Computed values

- La₃Pt₃Bi₄ (I4̄3d): r2SCAN+rVV10 unit cell volume 1052 Å³, number of formula units Z 4
- rock-salt PbSe: GGA-PBEsol cell volume 227.1 Å³, number of atoms in the cell 8, volume per atom 28.38 Å³
- Zn₁₇Zr₁₇TaN₃₆ (Cm): r²SCAN volume of the conventional unit cell (Z = 2) 1758 Å³
- Hf₂ZrTi₂N₅ (Cm): PET-OMat-S (machine-learned potential) volume of the conventional unit cell 220.9 Å³, number of formula units Z 2
- La₄PdZn (P4/mcc): PET-OMAD-S (machine-learned potential) cell volume (12 atoms) 345.0 Å³
- LuTaO₄ (P2/c): SevenNet-0+D3(BJ) (machine-learned potential) unit cell volume 142.0 Å³, number of formula units Z 2
- AgInSn2Br6 (R3): r2SCAN+rVV10 unit cell volume (hexagonal axes, 30 atoms) 992.7 Å³, volume per atom 33.09 Å³
- ZrFeZn₅ (P4/mmm): GGA-PBEsol unit cell volume 109.4 Å³, number of formula units Z 1
- CaFe2O4-type BaLa₂O₄: r2SCAN+rVV10 unit cell volume (Z = 4) 493.4 Å³, volume per atom 17.62 Å³
- KCaClBr₂ (Cmcm): LDA unit cell volume (Z = 4) 562.0 Å³
- Ba₂IrCu (Amm2): r²SCAN cell volume V 237.3 Å³, number of atoms in the cell 8
- Li₂O (Fm3̄m): LDA cell volume (Z = 4) 93.94 Å³
- HgZnS2 (P3m1): PET-OMat-S (machine-learned potential) cell volume V 93.68 Å³, number of formula units Z 1
- Sr2Au4AgSn3 (P-4m2): HSE unit cell volume 247.4 Å³, number of atoms in the cell 10
- MgCd₃Zn₂O₆ (Cm): GGA-PBEsol cell volume (24 atoms) 332.9 Å³
- LiZn₂Ge (F4̄3m): r²SCAN cell volume 241.8 Å³, number of atoms in the cell 16